According to DFT-PBEsol, β-HGaO2 has a cell volume of 62.67 Å³ and a number of formula units Z of 2.